First-principles data

crystal & symmetry & theory & result \\
\hline
Cd2Zn3S2Te3 & R3m & N12 & conventional cell volume (hexagonal axes) 804.8 Å³; number of formula units Z 3; volume per atom 26.83 Å³ \\
trigonal RbYS$_2$ & P$\bar{3}$m1 & DFT-LDA & volume of the conventional unit cell 102.9 Å³; number of atoms in the cell 4; volume per atom 25.72 Å³ \\
WCr2PtP & P4/mmm & r²SCAN & cell volume V 81.14 Å³; number of atoms in the cell 5 \\
orthorhombic ZrTiSi$_2$ & Amm2 & SevenNet-l3i5 (machine-learned potential) & unit cell volume 131.9 Å³; number of formula units Z 2; volume per atom 16.49 Å³ \\
cubic NbCd$_3$ & Pm$\bar{3}$m & GGA-PBE & volume of the conventional unit cell 80.18 Å³; number of atoms in the cell 4 \\
trigonal NaAlS$_2$ & P3m1 & GGA-PBE & cell volume 95.40 Å³; number of formula units Z 1 \\
trigonal YTiTaO$_6$ & P$\bar{3}$1c & r²SCAN & volume of the unit cell (18 atoms) 223.7 Å³ \\
tetragonal Sc$_2$NbRu$_5$Si$_2$ & P4/mbm & r²SCAN & volume of the conventional unit cell 305.2 Å³; number of atoms in the cell 20 \\
tetragonal AuAlSe$_2$ & I$\bar{4}$2d & r2SCAN+D3(BJ)-ATM & unit cell volume (16 atoms) 383.0 Å³; volume per atom 23.94 Å³ \\
Li2CrVO4 & Imma & r2SCAN+U & conventional cell volume (32 atoms) 282.2 Å³; volume per atom 8.820 Å³ \\
Fe2Se3S & Pm & r²SCAN & conventional cell volume 94.32 Å³; number of atoms in the cell 6; volume per atom 15.72 Å³ \\
Cr2SiSe5 & P21/m & r2SCAN+rVV10 & cell volume 358.6 Å³; number of atoms in the cell 16; volume per atom 22.41 Å³ \\
trigonal ScSn$_2$SbTe$_5$ & P3m1 & rVV10 & conventional cell volume 296.8 Å³; number of atoms in the cell 9; volume per atom 32.98 Å³ \\
Fe2Pt3Ni3 & P-4m2 & GGA-PBE & conventional cell volume (8 atoms) 105.1 Å³ \\
rhombohedral NiAlTe & R3m & r2SCAN+rVV10 & cell volume V (hexagonal axes, 18 atoms) 353.2 Å³ \\
rhombohedral Sc$_2$Ni$_2$GeTe & R3m & r²SCAN & conventional cell volume (hexagonal axes) 318.1 Å³; number of formula units Z 3 \\